First-principles data

r²SCAN+rVV10 gives Al24.3Si14.2O54.7N6.8 glass (remark: a learned potential made the glass) a 300 K min. thermal conductivity (Cahill-Pohl) of 1.4 W/(m K), a high-temperature limit of the Cahill-Pohl minimum thermal conductivity of 1.8 W/(m K), a P-wave velocity V_P of 7.61 km/s and a transverse sound velocity of 4.27 km/s.

r²SCAN+rVV10 gives Hf28.6Al10.6O36.5N24.3 glass (remark: a learned potential made the glass) a 300 K min. thermal conductivity (Cahill-Pohl) of 0.98 W/(m K), a high-temperature limit of the Cahill-Pohl minimum thermal conductivity of 1.1 W/(m K), a P-wave velocity V_P of 5.15 km/s and a transverse sound velocity of 2.72 km/s.

r²SCAN+rVV10 gives Al17Si11.9Hf7.2O63.8 glass (remark: a learned potential made the glass) a 300 K min. thermal conductivity (Cahill-Pohl) of 1.1 W/(m K), a high-temperature limit of the Cahill-Pohl minimum thermal conductivity of 1.3 W/(m K), a P-wave velocity V_P of 5.68 km/s and a transverse sound velocity of 3.20 km/s.

r²SCAN+rVV10 predicts that Al26.9Li15.5Si3.2O54.4 glass (remark: a learned potential made the glass) has a 300 K min. thermal conductivity (Cahill-Pohl) of 1.3 W/(m K), a high-temperature limit of the Cahill-Pohl minimum thermal conductivity of 1.7 W/(m K), a P-wave velocity V_P of 7.21 km/s and a transverse sound velocity of 4.09 km/s.

r²SCAN+rVV10 predicts that La23.5Zr6Hf4.5Ti3.4O62.8 glass (remark: a learned potential made the glass) has a 300 K min. thermal conductivity (Cahill-Pohl) of 0.80 W/(m K), a high-temperature limit of the Cahill-Pohl minimum thermal conductivity of 0.88 W/(m K), a P-wave velocity V_P of 4.79 km/s and a transverse sound velocity of 2.44 km/s.

r²SCAN+rVV10 gives antimony-selenium-sulfur glass (5 at.% Sb, 61 at.% Se and 34 at.% S) (remark: a learned potential made the glass; its conductivities tend to be high) a 300 K min. thermal conductivity (Cahill-Pohl) of 0.25 W/(m K), a high-temperature limit of the Cahill-Pohl minimum thermal conductivity of 0.25 W/(m K), a P-wave velocity V_P of 2.13 km/s and a transverse sound velocity of 1.12 km/s.

r²SCAN+rVV10 predicts that amorphous In8Se56S36 (remark: a learned potential made the glass; its conductivities tend to be high) has a 300 K min. thermal conductivity (Cahill-Pohl) of 0.27 W/(m K), a high-temperature limit of the Cahill-Pohl minimum thermal conductivity of 0.27 W/(m K), a P-wave velocity V_P of 2.24 km/s and a transverse sound velocity of 1.19 km/s.

r²SCAN+rVV10 predicts that Si32.5La6.7O32.2N28.6 glass (remark: a learned potential made the glass) has a 300 K min. thermal conductivity (Cahill-Pohl) of 1.2 W/(m K), a high-temperature limit of the Cahill-Pohl minimum thermal conductivity of 1.4 W/(m K), a P-wave velocity V_P of 6.76 km/s and a transverse sound velocity of 3.79 km/s.

r²SCAN+rVV10 gives gallium-germanium-tellurium-selenium glass (28 at.% Ga, 29 at.% Ge, 26 at.% Te and 17 at.% Se) (remark: a learned potential made the glass; its conductivities tend to be high) a 300 K min. thermal conductivity (Cahill-Pohl) of 0.40 W/(m K), a high-temperature limit of the Cahill-Pohl minimum thermal conductivity of 0.41 W/(m K), a P-wave velocity V_P of 3.15 km/s and a transverse sound velocity of 1.82 km/s.

r²SCAN+rVV10 gives Hf23.1Si15.4O30.8N30.8 glass (remark: a learned potential made the glass) a 300 K min. thermal conductivity (Cahill-Pohl) of 0.99 W/(m K), a high-temperature limit of the Cahill-Pohl minimum thermal conductivity of 1.1 W/(m K), a P-wave velocity V_P of 5.17 km/s and a transverse sound velocity of 2.84 km/s.

r²SCAN+rVV10 gives Sn21Zn8.6In7.9O62.5 glass (remark: a learned potential made the glass) a 300 K min. thermal conductivity (Cahill-Pohl) of 0.92 W/(m K), a high-temperature limit of the Cahill-Pohl minimum thermal conductivity of 1.0 W/(m K), a P-wave velocity V_P of 5.05 km/s and a transverse sound velocity of 2.57 km/s.

r²SCAN+rVV10 predicts that Ga14.4Bi13.7Te9.9O62 glass (remark: a learned potential made the glass) has a 300 K min. thermal conductivity (Cahill-Pohl) of 0.59 W/(m K), a high-temperature limit of the Cahill-Pohl minimum thermal conductivity of 0.62 W/(m K), a P-wave velocity V_P of 3.31 km/s and a transverse sound velocity of 1.80 km/s.

r²SCAN+rVV10 predicts that amorphous Si60Bi25Hf15 oxide (remark: a learned potential made the glass) has a 300 K min. thermal conductivity (Cahill-Pohl) of 0.73 W/(m K), a high-temperature limit of the Cahill-Pohl minimum thermal conductivity of 0.78 W/(m K), a P-wave velocity V_P of 3.89 km/s and a transverse sound velocity of 2.27 km/s.

r²SCAN+rVV10 predicts that amorphous Ge29S71 (remark: a learned potential made the glass; its conductivities tend to be high) has a 300 K min. thermal conductivity (Cahill-Pohl) of 0.30 W/(m K), a high-temperature limit of the Cahill-Pohl minimum thermal conductivity of 0.31 W/(m K), a P-wave velocity V_P of 2.48 km/s and a transverse sound velocity of 1.37 km/s.

r²SCAN+rVV10 gives Si22.9Al14.6O51.8N10.6 glass (remark: a learned potential made the glass) a 300 K min. thermal conductivity (Cahill-Pohl) of 1.3 W/(m K), a high-temperature limit of the Cahill-Pohl minimum thermal conductivity of 1.6 W/(m K), a P-wave velocity V_P of 7.16 km/s and a transverse sound velocity of 4.15 km/s.

r²SCAN+rVV10 predicts that SiC0.816N0.224 glass (2.613 g/cc) (remark: a learned potential made the glass; the glass is under strong stress) has a 300 K min. thermal conductivity (Cahill-Pohl) of 1.5 W/(m K), a high-temperature limit of the Cahill-Pohl minimum thermal conductivity of 2.3 W/(m K), a P-wave velocity V_P of 9.82 km/s and a transverse sound velocity of 6.34 km/s.

r²SCAN+rVV10 gives silicon-arsenic-tellurium glass (25 at.% Si, 32 at.% As and 43 at.% Te) (remark: a learned potential made the glass; its conductivities tend to be high) a 300 K min. thermal conductivity (Cahill-Pohl) of 0.29 W/(m K), a high-temperature limit of the Cahill-Pohl minimum thermal conductivity of 0.30 W/(m K), a P-wave velocity V_P of 2.51 km/s and a transverse sound velocity of 1.39 km/s.

r²SCAN+rVV10 predicts that germanium-antimony-tellurium-selenium glass (17 at.% Ge, 27 at.% Sb, 50 at.% Te and 6 at.% Se) (remark: a learned potential made the glass; its conductivities tend to be high) has a 300 K min. thermal conductivity (Cahill-Pohl) of 0.25 W/(m K), a high-temperature limit of the Cahill-Pohl minimum thermal conductivity of 0.25 W/(m K), a P-wave velocity V_P of 2.25 km/s and a transverse sound velocity of 1.20 km/s.

r²SCAN+rVV10 predicts that germanium-arsenic-tellurium-selenium glass (41 at.% Ge, 20 at.% As, 31 at.% Te and 8 at.% Se) (remark: a learned potential made the glass; its conductivities tend to be high) has a 300 K min. thermal conductivity (Cahill-Pohl) of 0.34 W/(m K), a high-temperature limit of the Cahill-Pohl minimum thermal conductivity of 0.34 W/(m K), a P-wave velocity V_P of 2.74 km/s and a transverse sound velocity of 1.54 km/s.

r²SCAN+rVV10 predicts that Zr12.7Hf9.3Ti6.5La5.8O65.7 glass (remark: a learned potential made the glass) has a 300 K min. thermal conductivity (Cahill-Pohl) of 0.96 W/(m K), a high-temperature limit of the Cahill-Pohl minimum thermal conductivity of 1.1 W/(m K), a P-wave velocity V_P of 5.31 km/s and a transverse sound velocity of 2.71 km/s.

r²SCAN+rVV10 predicts that amorphous Al67Si17La16 oxide (remark: a learned potential made the glass) has a 300 K min. thermal conductivity (Cahill-Pohl) of 1.2 W/(m K), a high-temperature limit of the Cahill-Pohl minimum thermal conductivity of 1.4 W/(m K), a P-wave velocity V_P of 6.26 km/s and a transverse sound velocity of 3.43 km/s.

r²SCAN+rVV10 gives germanium-phosphorus-selenium glass (21 at.% Ge, 9 at.% P and 70 at.% Se) (remark: a learned potential made the glass; its conductivities tend to be high) a 300 K min. thermal conductivity (Cahill-Pohl) of 0.25 W/(m K), a high-temperature limit of the Cahill-Pohl minimum thermal conductivity of 0.25 W/(m K), a P-wave velocity V_P of 2.12 km/s and a transverse sound velocity of 1.16 km/s.